Calculated properties

Formula  Space group  System  Method  Result
quartz (silicon(IV) oxide)  P3₂21, No. 154  C_Si-F_O pair  HSE06  binding energy for EF at the VBM (energy released on pairing) 1.31 eV; binding energy for EF at midgap (energy released on pairing) 2.11 eV
m-hafnium dioxide  -  Lu_Hf-Si_Hf pair  r2SCAN  binding energy for Lu_Hf (q = -1) + Si_Hf (q = +1) ⇌ (Lu_Hf-Si_Hf) (q = 0) (energy released on pairing) 0.59 eV; binding energy for Lu_Hf (q = -1) + Si_Hf (q = 0) ⇌ (Lu_Hf-Si_Hf) (q = -1) (energy released on pairing) 0.34 eV